First-principles data

HSE06 run on cubic Y2O3, Zr–H complex (Zr_Y–H_i) finished: total magnetisation (charge state +2) = 0 Bohr magnetons, total magnetisation (charge state 0) = 0 Bohr magnetons, total magnetisation (charge state -1) = 1 Bohr magnetons, total magnetisation (charge state -2) = 0 Bohr magnetons
HSE06 run on wurtzite ZnO (P63mc), Si on Zn's site next to Sn on Zn's site (remark: Si_Zn–Sn_Zn(+4) may not be converged) finished: total magnetisation (charge state +4) = 0 Bohr magnetons
HSE06 run on bixbyite In2O3 (#206), Zr–vacancy complex (Zr_In–Vac_In) (remark: Zr_In–v_In(+2) can rearrange into a lower defect; the host may rearrange around Zr_In–v_In(+2)) finished: total magnetisation (charge state +2) = 2 Bohr magnetons
HSE06 run on theta-Al2O3, Al vacancy defect (remark: v_Al(-3) may not be converged) finished: total magnetisation (charge state -3) = 0 Bohr magnetons
HSE06 run on zinc-blende InP (F-43m), Mg on In's site next to P on In's site finished: total magnetisation (charge state +1) = 0 Bohr magnetons, total magnetisation (charge state 0) = 1 Bohr magnetons, total magnetisation (charge state -1) = 0 Bohr magnetons
HSE06 run on gallium arsenide (GaAs), N–H complex (N_As–H_i) (remark: the host may rearrange around N_As–H_i(-1)) finished: total magnetisation (charge state -1) = 0 Bohr magnetons
HSE06 run on Ge, In–O complex (In_Ge–O_i) finished: total magnetisation (charge state -1) = 0 Bohr magnetons
HSE06 run on low quartz (SiO2), C–Hf complex (C_Si–Hf_Si) (remark: C_Si–Hf_Si(-2) can rearrange into a lower defect; C_Si–Hf_Si(-2) has rearranged away from the named sites; the host may rearrange around C_Si–Hf_Si(-2); C_Si–Hf_Si can rearrange into a lower defect) finished: total magnetisation (charge state -2) = 0 Bohr magnetons
HSE06 run on ordered Hf0.5Zr0.5O2 (#7), F–La complex (F_O–La_Hf), an ordered alloy (remark: the host may rearrange around F_O–La_Hf(+2)) finished: total magnetisation (charge state +2) = 2 Bohr magnetons
HSE06 run on rutile GeO2, Sb–H complex (Sb_Ge–H_i) finished: total magnetisation (charge state +2) = 0 Bohr magnetons
HSE06 run on wurtzite AlN (P63mc), Ge on Al's site next to Ti on Al's site finished: total magnetisation (charge state +2) = 0 Bohr magnetons, total magnetisation (charge state +1) = 1 Bohr magnetons, total magnetisation (charge state -1) = 1 Bohr magnetons, total magnetisation (charge state -2) = 0 Bohr magnetons
HSE06 run on tetragonal SrTiO3 (I4/mcm), Ti vacancy (remark: sensitive to the host's soft mode; the perfect host can distort, which the reference lacks; the host may rearrange around v_Ti(0); v_Ti can rearrange into a lower defect) finished: total magnetisation (charge state 0) = 0 Bohr magnetons
HSE06 run on Si, In–S complex (In_Si–S_Si) finished: total magnetisation (charge state +1) = 0 Bohr magnetons, total magnetisation (charge state 0) = 1 Bohr magnetons
HSE06 run on BN (#216), Be–O complex (Be_B–O_N) finished: total magnetisation (charge state 0) = 0 Bohr magnetons
HSE06 run on monoclinic HfO2, Mg–Li complex (Mg_Hf–Li_i) finished: total magnetisation (charge state -1) = 0 Bohr magnetons
HSE06 run on gallium nitride (GaN), In–P complex (In_Ga–P_N) finished: total magnetisation (charge state +2) = 0 Bohr magnetons, total magnetisation (charge state +1) = 1 Bohr magnetons, total magnetisation (charge state 0) = 0 Bohr magnetons
HSE06 run on beta-Si3N4, B–Hf complex (B_Si–Hf_Si) (remark: some electrons of B_Si–Hf_Si(-2) may be the host's own) finished: total magnetisation (charge state -2) = 1 Bohr magnetons
HSE06 run on zinc-blende SiGe (F-43m), Ga on Si's site next to Sn on Ge's site, an ordered alloy finished: total magnetisation (charge state -1) = 0 Bohr magnetons
HSE06 run on 4H-SiC (P63mc), Cl on C's site next to a vacancy of C (remark: Cl_C–v_C(+4) may not be converged) finished: total magnetisation (charge state +4) = 1 Bohr magnetons
HSE06 run on indium gallium zinc oxide (InGaZnO4) (#10), zinc divacancy (Vac_Zn–Vac_Zn), an ordered alloy (remark: v_Zn–v_Zn(-4) may not be converged; v_Zn–v_Zn can rearrange into a lower defect) finished: total magnetisation (charge state -4) = 0 Bohr magnetons
HSE06 run on aluminum arsenide (AlAs), vacancy–H complex (Vac_As–H_i) finished: total magnetisation (charge state +2) = 0 Bohr magnetons, total magnetisation (charge state 0) = 0 Bohr magnetons, total magnetisation (charge state -1) = 1 Bohr magnetons, total magnetisation (charge state -2) = 0 Bohr magnetons
HSE06 run on m-ZrO2, La–Ti complex (La_Zr–Ti_Zr) (remark: the host may rearrange around La_Zr–Ti_Zr(+1)) finished: total magnetisation (charge state +1) = 2 Bohr magnetons
HSE06 run on cubic CaF2, O substituting for F (remark: the host may rearrange around O_F(+1)) finished: total magnetisation (charge state +1) = 0 Bohr magnetons